Calculated properties

Formula, Symmetry, Theory, Result
CdHgZnS3, "P3m1, trigonal", DFT (PBEsol), cell volume V 138.5 Å³; number of formula units Z 1
Ta6PtAl, "Pm-3, cubic", DFT (PBE), unit-cell volume (Z = 1) 140.3 Å³